Calculated properties

monoclinic Ti2O3 (space group C2/m) by r2SCAN+U -> calculated density 4.26 g/cm3, E_hull (compound itself excluded from the hull) 55 meV/atom [lab value: Ti2O3 (corundum type, R-3c): density 4.59 g/cm³ (298 K)]
sphalerite (ZnS), +2.4% biaxial strain in (001), no Poisson relaxation by PBEsol -> lowest zone-centre optic mode frequency (negative when imaginary) 256.5 1/cm
hexagonal La4AsTe3 (space group P63/mmc) by r2SCAN -> modulus of rigidity (G) 30 GPa, E 77 GPa
monoclinic GeSi2N4 (space group P21/m), (010) facet, 4.4 Å slab by HSE06@PBE -> calculated E_g^dir 1.964 eV
tetragonal CsRh2PbBi (space group I4mm) by r2SCAN -> calculated density 8.42 g/cm3, cohesion energy 3.60 eV atom⁻¹, electronic density of states at the Fermi level N(E_F) 0.246 per eV per atom
rhombohedral Cs2SBr3I3 (space group R3m) by PBEsol (remark: doubtful) -> average ε_∞ 6.136, directionally averaged long-wavelength refractive index 2.477
tetragonal Rh3Be4 (space group I4/mmm) by r2SCAN -> cell volume per atom 10.2 Å3/atom
hexagonal CdTi3N2 (space group P63/mmc) by r2SCAN -> highest zone-centre vibrational wavenumber excluding the longitudinal-optical (LO) shift 586 1/cm, minimum optical vibrational frequency 59 1/cm, phonon ω_rms 357 1/cm
triclinic HoLu(BO3)2 (space group P-1) by PBE -> calculated density 6.80 g/cm3, E_hull (compound itself excluded from the hull) 28 meV/atom
MoICl6 (space group C2/m) by r2SCAN+U+rVV10 -> cell volume per atom 27.3 Å3/atom
trigonal Tl2Ac2CdSe5 (space group P3m1) by r2SCAN -> static dielectric constant κ 18.5
tetragonal Mg6SiN2Se (space group P4/mmm) by HSE06 -> enthalpy of formation -0.71 eV atom⁻¹
orthorhombic TlAuS2 (space group Imma) by r2SCAN -> magnetic moment 0.00 μB per atom
tetragonal CaMnCl4 (space group I41/a) by r2SCAN+U -> calculated density 2.69 g/cm3, E_hull (compound itself excluded from the hull) 37 meV/atom
monoclinic CNSI (space group P21) by r2SCAN+D4 -> calculated density 2.95 g/cm3, E_hull (compound itself excluded from the hull) 453 meV/atom
tetragonal KCoO2 (space group P41212) by r2SCAN+rVV10 -> largest atomic magnetic moment 2.52 μB, magnetization 0.00 T, ferromagnetic stabilization energy relative to the lowest competing magnetic order -276 meV per magnetic atom
rhombohedral B5N3As2 (space group R3m) by PET-OMat-S (machine-learned potential) -> VRH shear modulus G 97.11 GPa, modulus of elasticity (Hill average) 249.2 GPa, stiffness matrix element C11 259.0 GPa, stiffness matrix element C12 124.5 GPa, stiffness matrix element C13 134.2 GPa, stiffness matrix element C33 490.4 GPa
tetragonal ordered SrSe0.5S0.5 (space group P4/mmm) by PET-OMAD-S (machine-learned potential) -> transverse sound velocity v_t of the polycrystalline aggregate 2.642 km s⁻¹, Debye characteristic temperature from elastic data 286.8 K
pyrite-type RuSe2, under 3 GPa by PBEsol -> bulk elastic modulus 176 GPa
Ba2Cd(CN)6 (space group P-3m1) by r2SCAN -> cell volume per atom 19.2 Å3/atom
rhombohedral KYCdTe3 (space group R3m) by r2SCAN -> high-frequency dielectric constant ε_∞ (r2SCAN) 6.25
TbOCl (space group R-3m) by HSE06 (remark: 4f levels left out) -> calculated lowest direct bandgap 6.20 eV
tetragonal SrCuGe3 (space group I4mm) by r2SCAN -> calculated density 6.15 g/cm3, E_hull (compound itself excluded from the hull) 42 meV/atom, cohesion energy 3.80 eV atom⁻¹, electronic density of states at the Fermi level N(E_F) 0.20 per eV per atom
orthorhombic Pd8PtSe (space group Cmmm) by PBE -> calculated density 11.66 g/cm3, E_hull (compound itself excluded from the hull) 18 meV/atom, cohesion energy 3.85 eV atom⁻¹, electronic density of states at the Fermi level N(E_F) 1.30 per eV per atom
cubic Ba2IrTaO6 (space group Fm-3m) by r2SCAN+rVV10 (remark: without LO-TO splitting) -> maximum zone-center phonon frequency (no LO-TO splitting) 819 1/cm
orthorhombic Ba2CrO3 (space group Immm) by r2SCAN+U -> calculated density 5.97 g/cm3, E_hull (compound itself excluded from the hull) 4 meV/atom
tetragonal Ca4ICl3F4 (space group P4mm) by vdW-DF3-opt2 -> calculated density 3.33 g/cm3, E_hull (compound itself excluded from the hull) 26 meV/atom
rhombohedral NaLaTc2O6 (space group R-3) by r2SCAN+rVV10 -> magnetic moment 0.00 μB per atom
monoclinic V4Os2BeSi (space group Pm) by r2SCAN -> magnetic moment 0.00 μB per atom
orthorhombic TaRuSi (space group Ima2) by r2SCAN -> calculated density 11.82 g/cm3, E_hull (compound itself excluded from the hull) 28 meV/atom, cohesion energy 6.99 eV atom⁻¹, electronic density of states at the Fermi level N(E_F) 0.58 per eV per atom
tetragonal CsAcCl4 (space group I41/amd), spin-restricted by PBE -> calculated density 4.00 g/cm3, cohesion energy 4.03 eV atom⁻¹
Cu6InO8Cl (space group Fm-3m) by r2SCAN -> magnetic moment 0.25 μB per atom